Calculated properties

We ran r2SCAN on hexagonal BrI2K (space group P63/mmc, no. 194) and found that its unit-cell volume (Z = 2) is 465.4 Å³ and its volume per atom is 58.17 Å³.

When HfTiNS (space group P-3m1) is calculated with r2SCAN+SOC, the unit cell volume is 106.5 Å³ and the number of atoms in the cell is 8.

When tetragonal LaFeGaAl2 intermetallic (space group P4/mmm, no. 123) is calculated with r2SCAN, the unit cell volume is 97.15 Å³ and the number of formula units Z is 1.

We ran r2SCAN+rVV10 on Ba7B4S13 (space group C2/c) and found that its volume of the conventional unit cell (96 atoms) is 2461 Å³.

We ran HISS+SOC on monoclinic Nb10CuRh intermetallic (space group C2/m, no. 12) and found that its cell volume V is 407.0 Å³ and its number of atoms in the cell is 24.

When tetragonal SeTl is calculated with PET-OMAD-S (machine-learned potential), the volume of the unit cell is 440.0 Å³, the number of atoms in the cell is 16 and the volume per atom is 27.50 Å³.

We ran r2SCAN+U on orthorhombic yttrium iron tantalum oxide (Y4FeTaO10) (space group Pmc21, no. 26) and found that its unit-cell volume is 423.4 Å³, its number of formula units Z is 2 and its volume per atom is 13.23 Å³.

When trigonal AlAs2In5N4 (space group P3m1, no. 156) is calculated with PBEsol, the conventional cell volume is 217.3 Å³ and the number of atoms in the cell is 12.

We ran HSE06+D3 on elpasolite Cl6Cs2NaSc and found that its unit-cell volume (Z = 4) is 1116 Å³.

When monoclinic potassium lanthanum yttrium telluride (K2LaYTe4) (space group C2/m, no. 12) is calculated with PBEsol, the unit-cell volume (16 atoms) is 575.8 Å³.

When trigonal magnesium zinc oxide (MgZnO2) (space group P3121, no. 152) is calculated with r2SCAN+rVV10, the unit cell volume (24 atoms) is 226.6 Å³.

We ran PBEsol on cubic beryllium mercury sulfide (BeHg3S4) (space group P-43m, no. 215) and found that its cell volume is 176.4 Å³ and its number of formula units Z is 1.

When Y2MnCo8Cu (space group P-6m2) is calculated with r2SCAN, the cell volume V (12 atoms) is 169.3 Å³ and the volume per atom is 14.11 Å³.

When tetragonal lutetium cobalt carbide (LuCoC) (space group P4/nmm, no. 129) is calculated with r2SCAN, the cell volume is 82.68 Å³, the number of formula units Z is 2 and the volume per atom is 13.78 Å³.

When tetragonal lead zinc oxide (PbZn3O4) (space group P-4m2, no. 115) is calculated with r2SCAN, the cell volume (Z = 1) is 109.8 Å³.

When orthorhombic titanium platinum silicide (TiPtSi2) (space group Pmmm, no. 47) is calculated with PBE, the unit-cell volume is 57.98 Å³ and the number of formula units Z is 1.

When orthorhombic TiRhCoAl intermetallic (space group Pmmm, no. 47) is calculated with PBEsol, the unit cell volume (4 atoms) is 51.93 Å³.

When Cu2ClI (space group P4mm) is calculated with MACE-MPA-0+D3(BJ) (machine-learned potential), the conventional cell volume is 85.47 Å³ and the number of atoms in the cell is 4.

We ran CHGNet 0.3.0 (machine-learned potential) on monoclinic lanthanum yttrium oxide (LaY3O6) (space group Cm, no. 8) (remark: doubtful: it relaxed to a cell whose proportions differ from the given one's by over 8%) and found that its volume of the unit cell is 297.8 Å³ and its number of atoms in the cell is 20.

When In2SeS (space group R3m) is calculated with PBE+D3(BJ), the unit-cell volume (hexagonal axes) is 330.0 Å³ and the number of atoms in the cell is 12.

We ran PBE+D3(BJ) on trigonal indium gallium oxide (InGaO2) (space group P3m1, no. 156) and found that its volume of the unit cell is 64.39 Å³ and its number of atoms in the cell is 4.

We ran r2SCAN on pyrite-type O2Rh and found that its cell volume is 113.1 Å³ and its number of atoms in the cell is 12.

When trigonal zirconium molybdenum nitride (ZrMoN2) (space group P-3m1, no. 164) is calculated with SevenNet-l3i5 (machine-learned potential), the cell volume V (4 atoms) is 45.65 Å³.

We ran GFN1-xTB (tight binding) on Ga2PAs (space group Cm) and found that its unit-cell volume is 370.7 Å³ and its number of formula units Z is 4.

We ran MACE-MPA-0 (machine-learned potential) on tetragonal rubidium potassium sodium sulfide (Rb3KNa4S4) (space group I4mm, no. 107) and found that its unit cell volume is 672.8 Å³ and its number of atoms in the cell is 24.

We ran HISS on orthorhombic Hf2TaSn intermetallic (space group Cmcm, no. 63) and found that its cell volume (16 atoms) is 326.0 Å³.

We ran PET-MAD-S 1.6 (machine-learned potential) on ScGa2N3 (space group Cm) and found that its conventional cell volume (24 atoms) is 296.7 Å³.

We ran PBEsol on tetragonal PtCd intermetallic (space group P4/nmm, no. 129) and found that its volume of the conventional unit cell (4 atoms) is 68.41 Å³.

When monoclinic lithium calcium zirconium fluoride (LiCaZr2F11) (space group C2/m, no. 12) is calculated with r2SCAN, the unit-cell volume is 428.4 Å³ and the number of formula units Z is 2.

We ran SevenNet-l3i5+D3(BJ) (machine-learned potential) on triclinic C6H8Tl2O4 (space group P-1, no. 2) and found that its cell volume is 215.9 Å³ and its number of formula units Z is 1.

When Fe3CoB2 (space group Fmm2) is calculated with PBEsol, the volume of the conventional unit cell is 205.3 Å³ and the number of formula units Z is 4.

We ran PBEsol on tetragonal barium calcium zirconium oxide (BaCaZr2O6) (space group P4/mmm, no. 123) and found that its unit cell volume (10 atoms) is 142.1 Å³.